Computed values

Hf9Hg5C8 (P-3m1) was studied in r2SCAN, where its mean specific surface energy of the Wulff polyhedron equals 0.94 J m⁻², its dominant facet family's share of the equilibrium crystal shape (ECS) area equals 70 %, its degree of flatness of the equilibrium particle shape equals 4.39 and its elongation of the Wulff shape equals 1. Within LDA, tetragonal MgIn8 (I4/mmm, no. 139) is found to have a mean specific surface energy of the Wulff polyhedron of 0.52 J m⁻², a dominant facet family's share of the equilibrium crystal shape (ECS) area of 39 %, a degree of flatness of the equilibrium particle shape of 1, an elongation of the Wulff shape of 1.02, a sphericity (Wulff construction) of 0.96 and an E_f of a 5 nm nanoparticle of 0.071 eV/atom. orthorhombic Fe2CoSn (Cmcm, no. 63) was studied in r2SCAN, where its mean specific surface energy of the Wulff polyhedron equals 1.24 J m⁻², its degree of flatness of the equilibrium particle shape equals 1.02, its elongation of the Wulff shape equals 1.33, its sphericity (Wulff construction) equals 0.91 and its E_f of a 5 nm nanoparticle equals 0.208 eV/atom. Within PBEsol, Be2Cl3F (I41/acd) is found to have a mean specific surface energy of the Wulff polyhedron of 0.26 J m⁻², a degree of flatness of the equilibrium particle shape of 1, an elongation of the Wulff shape of 1, a sphericity (Wulff construction) of 0.92 and an E_f of a 5 nm nanoparticle of -1.873 eV/atom. orthorhombic ScCrC2 (Pnma, no. 62) was studied in r2SCAN (remark: with most of the surface rearranged), where its mean specific surface energy of the Wulff polyhedron equals 1.556 J m⁻², its degree of flatness of the equilibrium particle shape equals 1.01, its elongation of the Wulff shape equals 1.01 and its E_f of a 5 nm nanoparticle equals -0.154 eV/atom. hexagonal Na2Li6Ir6As7 (P-6, no. 174) (face: (0 0 1)) was studied in r2SCAN+rVV10, where its mean specific surface energy of the Wulff polyhedron equals 1.04 J m⁻², its degree of flatness of the equilibrium particle shape equals 1.17, its elongation of the Wulff shape equals 1, its sphericity (Wulff construction) equals 0.96, its E_f of a 5 nm nanoparticle equals -0.320 eV/atom and its A({0001})/A_total from the Wulff construction equals 3 %.